{"compound": "tantalum trisulphide (TaS3)", "space_group": "P2_1/m, no. 11", "system": "(101) face", "method": "r2SCAN+rVV10", "WF [eV]": 5.27}
{"compound": "Mg5Pt4Au(001)", "space_group": "P4/mmm, no. 123", "system": "Mg termination above Pt, Mg, Pt, Mg, Pt, Mg and Pt", "method": "DFT (r2SCAN)", "WF [eV]": 3.46}
{"compound": "Ti2As", "system": "(001) film, about 14 Å thick, with Nb for the outermost Ti", "method": "DFT (PBEsol)", "WF [eV]": 3.55}
{"compound": "Ba2Sc2Bi2S(103)", "space_group": "I4/mmm, no. 139", "system": "half a plane of ScS termination above Bi", "method": "r2SCAN+rVV10", "WF [eV]": 3.17}
{"compound": "Mn2Pd3(151)", "space_group": "Cmcm, no. 63", "method": "DFT (r2SCAN)", "WF [eV]": 4.61}
{"compound": "Sc3ZrAl8", "space_group": "R3m", "system": "(01-12) surface, ending in 2 Sc over 2 Al", "method": "DFT (r2SCAN)", "WF [eV]": 3.62}
{"compound": "Zr6Ti2Re(40-3)", "space_group": "C2/m, no. 12", "method": "DFT (r2SCAN)", "WF [eV]": 3.95}
{"compound": "alpha-iron tetraphosphide(131)", "system": "7 P termination above 5 P", "method": "DFT (r2SCAN)", "WF [eV]": 5.19}
{"compound": "WRe(103)", "space_group": "P4/nmm, no. 129", "method": "DFT (r2SCAN)", "WF [eV]": 4.64}
{"compound": "Rh3Ge7(111)", "space_group": "Im-3m, no. 229", "method": "DFT (r2SCAN)", "WF [eV]": 4.47}
{"compound": "MoTc2B(041)", "space_group": "Cmcm, no. 63", "method": "DFT (r2SCAN)", "WF [eV]": 4.32}
{"compound": "HfTiSSe3", "system": "nanosheet", "method": "DFT (PBEsol)", "WF [eV]": 5.38}
{"compound": "AuBe5-type ZrNi5(110)", "space_group": "F-43m, no. 216", "system": "ZrNi3 termination above 2 Ni", "method": "DFT (r2SCAN)", "WF [eV]": 4.04}
{"compound": "CuMnFeS4(100)", "space_group": "P4_122, no. 91", "system": "2 S termination above 2 Mn", "method": "DFT (r2SCAN)", "WF [eV]": 5.07}
{"compound": "MoCoP(013)", "space_group": "Pnma, no. 62", "method": "DFT (r2SCAN)", "WF [eV]": 4.33}
{"compound": "Mg2RhZn(100)", "space_group": "Cmcm, no. 63", "system": "Mg termination above RhZn", "method": "DFT (r2SCAN)", "WF [eV]": 3.26}